Computed values

Formula	Space group	Theory	Result
Rb8CmO6	#2	r2SCAN+rVV10	μ_Cm 5.67 μ_B
U2Ta6O19 (uranium tantalum oxide)	#63	r2SCAN+U	site-projected magnetic moment of U 1.67 μ_B
Eu2SnO4 (europium tin oxide)	#55	r2SCAN	site-projected magnetic moment of Eu 6.62 μ_B
Na2PbPuF8 (sodium lead plutonium fluoride)	#47	r2SCAN	site-projected magnetic moment of Pu 3.55 μ_B
Sc-Mg-Al compound Sc6MgAl	#123	r2SCAN	site-projected magnetic moment of Al -0.06 μ_B
C4H14Cl2N2OV	#15	r2SCAN+rVV10	site-projected magnetic moment of V 0.67 μ_B; site-projected magnetic moment of O -0.10 μ_B
U2CoC2H	#71	r2SCAN	site-projected magnetic moment of U 1.29 μ_B; site-projected magnetic moment of Co -1.05 μ_B; site-projected magnetic moment of C -0.10 μ_B
Hf-Co-Rh-Pt compound HfCoRhPt	#47	r2SCAN	site-projected magnetic moment of Hf -0.14 μ_B; site-projected magnetic moment of Co 1.78 μ_B; site-projected magnetic moment of Rh 0.28 μ_B; site-projected magnetic moment of Pt 0.05 μ_B
Fe-Pd-Au compound Fe2Pd9Au	#123	r2SCAN	site-projected magnetic moment of Fe 3.56 μ_B
CoTiV4O12 (cobalt titanium vanadium oxide)	#5	r2SCAN+U	site-projected magnetic moment of Co 2.60 μ_B
KAg2UCl8	P-1	r2SCAN+U	site-projected magnetic moment of U 1.15 μ_B
CaNi7O12 (calcium nickel oxide)	#204	r2SCAN+U	site-projected magnetic moment of O -0.13 μ_B
BaCo12B6 (barium cobalt boride)	#166	r2SCAN	site-projected magnetic moment of Ba -0.06 μ_B; site-projected magnetic moment of B -0.08 μ_B
KTlPu2Cl8	P2/m	r2SCAN+rVV10	site-projected magnetic moment of Pu 4.79 μ_B
perovskite-type YRh3B	-	r2SCAN	site-projected magnetic moment of Rh 0.19 μ_B
CsCe2S6 (cesium cerium sulfide)	#71	r2SCAN+rVV10	site-projected magnetic moment of Ce 0.54 μ_B